DFT results

Calculations on rhombohedral Sr2Pd6GaAs (space group R-3m) with DFT-r2SCAN yield a resistivity–mean free path product along the worst axis of 359 ×10⁻¹⁶ Ω m².
With DFT-r2SCAN, we obtain for tetragonal Sc5IrCu4 (space group P4/mmm) an Im ε_inter at ħω = 0.5 eV of 74, an Im ε_inter at ħω = 0.75 eV of 28, an Im ε_inter at ħω = 1 eV of 18, an Im ε_inter at ħω = 1.25 eV of 11, an Im ε_inter at ħω = 1.5 eV of 11 and an Im ε_inter at ħω = 2 eV of 7.8.
With RPBE, we obtain for a (100)-oriented surface of orthorhombic Mn5Ga2B2 (space group Cmce) an energy of nitrogen adsorption with the revised Perdew–Burke–Ernzerhof (RPBE) functional of -0.28 eV.
Calculations on tetragonal Ti2CoNiPt2Al2 (space group P-4m2) with r2SCAN with spin–orbit coupling yield a MCA constant of 0.10 MJ/m³ and a MAE of 0.072 meV per magnetic atom.
Calculations on C6H5FN2 (space group P-1) with HSE06+D3(BJ) yield a calculated band gap of 4.7 eV.
Calculations on cubic MoCrMnGa (space group F-43m) with DFT-r2SCAN yield a reflectivity at 450 nm of 52 %, a reflectivity at 550 nm of 51 %, a reflectivity at 633 nm of 53 % and a reflectivity at 650 nm of 51 %.
Calculations on Na2Ba6Mn2Ta2O17 (space group P-3m1) with r2SCAN with spin–orbit coupling yield a mL(Mn) with spins along the c direction of -0.022 μ_B and a m_orb(Mn) for M ∥ a of -0.021 μ_B.
With r2SCAN with HSE06 band edges, we obtain for a Ga monovacancy (V_Ga) in orthorhombic RuGa2 (space group Fddd) a (1-/0) CTL above the VBM of 0.00 eV, a (1-/0) CTL below the CBM of 0.58 eV, a (2-/1-) CTL above the VBM of 0.00 eV, a (2-/1-) CTL below the CBM of 0.58 eV, a (3-/2-) CTL above the VBM of 0.01 eV and a (3-/2-) CTL below the CBM of 0.58 eV.
Calculations on orthorhombic YSc2GaN4 (space group Pmm2) with PET-OMAD-S (machine-learned potential) yield a G_VRH of 39.13 GPa, a polycrystalline Young's modulus (Hill) of 107.0 GPa, a Poisson's ratio νH in the Hill approximation of 0.367, a longitudinal sound velocity vl (polycrystalline) of 6.470 km/s, a polycrystalline shear wave velocity of 2.967 km/s and a θD^el of 410.8 K.
Calculations on KFeBr3 (space group Pnma) with r2SCAN+U+rVV10 yield a K RMS displacement per axis at 298 K of 0.155 Å, a Fe RMS displacement per axis at 298 K of 0.125 Å and a Br RMS displacement per axis at 298 K of 0.128 Å.
Calculations on monoclinic AgMgCr2O8 (space group C2/m) with r2SCAN shifted to the HSE06 gap yield a calculated onset energy in excess of the band gap Eg of 0.05 eV, a direct optical absorption onset E_onset at 10 μm⁻¹ of 1.97 eV and a photovoltaic efficiency limit of a 0.5 μm film from direct optical transitions of 20.4 %.
With r2SCAN+rVV10, we obtain for Ca4ScTe5 (space group I4/mmm) a Ca 3d projected DOS at the Fermi level (states/eV per Ca atom) of 0.14, a Sc 3d projected DOS at the Fermi level (states/eV per Sc atom) of 1.78, a Te 5s projected DOS at the Fermi level (states/eV per Te atom) of 0.001 and a Te 5p projected DOS at the Fermi level (states/eV per Te atom) of 0.028.
Calculations on cubic La6Sb4O12Se3 (space group Fd-3m) with DFT-r2SCAN yield an occupation n_5d per La atom of 1.2, a lanthanum 5d band centre (filled states only, valence band top at zero) of -4.54 eV, an occupation n_4f per La atom of 0.2, a lanthanum 4f band centre (filled states only, valence band top at zero) of -3.74 eV, an occupation n_5s per Sb atom of 1.5 and an antimony 5s band centre (filled states only, valence band top at zero) of -7.84 eV.
With PET-OMat-S (machine-learned potential), we obtain for V4CrMn (space group P4/mmm) (remark: without LO-TO splitting) a highest Γ-point phonon frequency of 329 cm^-1.
With SevenNet-0 (machine-learned potential), we obtain for orthorhombic YbPd4Pt (space group Cmmm) (remark: doubtful: the cell and its end members may not have kept one structure) a mixing enthalpy with respect to P6/mmm YbPt5 and P6/mmm YbPd5 of -7.996 meV atom⁻¹.
With DFT-r2SCAN, we obtain for AgCuOS (space group P21/m) (remark: metallic, and in good metals electrons carry most of the heat) a B/G ratio of 3.56, a speed of longitudinal sound waves of 4.26 km/s, a transverse speed of sound of 1.93 km/s, an average sound speed v_avg of 2.17 km/s, a Debye temperature θD of 261 K and a minimum phonon thermal conductivity of 0.74 W/mK.
Calculations on Sb on Sc's site in CuScSb2S5 (space group Cmc21) with DFT-HSE06 (remark: further charges may be stable) yield a (0/2+) CTL above the VBM of 0.25 eV and a (0/2+) CTL below the CBM of 1.32 eV.
Calculations on trigonal LaHgTc2O8 (space group P-3m1) with DFT-r2SCAN yield a spin wave (SW) bandwidth WSW of 246 meV.
With r2SCAN with HSE06 band edges, we obtain for an interstitial H atom (H_i) in Wadsley–Roth Nb9O21(PO4) (space group I-4) (remark: further charges may be stable; By its imaginary polar vibration the perfect crystal would distort at 0 K, and these numbers are for the undistorted form) a number of unpaired electrons per defect of charge +1 of 0.00 and a number of unpaired electrons per defect of charge 0 of 1.
Calculations on rhombohedral K2MnU3O11 (space group R-3c) (temp. 300 K) with r2SCAN+U yield a lattice thermal conductivity κL in the a direction of 2.2 W/mK, a lattice thermal conductivity along [010] of 2.2 W/mK and a lattice thermal conductivity along [001] of 2.0 W/mK.
With r2SCAN+rVV10, we obtain for orthorhombic AlInN2(100) [wurtzite (11-20)] covered by H-phase Ti2AlN(0001) a smallest cross-interface atomic separation of 1.89 Å and an interfacial dipole energy of 1.47 eV.
Calculations on monoclinic Ca2ZrMoO6 (space group P21/c) with r2SCAN+U yield an electron DOS effective mass of 2.9 m_0, a Nc at room temperature of 1.3e+20 per cm³, an energy separation to the next conduction band of the same spin of 0.06 eV, an effective mass of a hole (m*h) of 6.7 m_0, a hole density-of-states effective mass of 9.7 m_0 and a 300 K effective density of valence-band states NV of 7.6e+20 per cm³.
With r2SCAN with spin–orbit coupling, we obtain for orthorhombic Y4N2Te3 (space group Pnna) a valence-band spin splitting of 0.00 meV, a valence-band linear Rashba/Dresselhaus spin-splitting coefficient of 0.00 eV Å, a CB spin splitting of 0.00 meV and a conduction-band spin-splitting coefficient α of 0.00 eV Å.
Calculations on tetragonal CaRh2Zn9 (space group I41/amd) with DFT-r2SCAN yield a real permittivity ε′ at 633 nm of -8.8 and an imaginary part of the dielectric function at 633 nm of 16.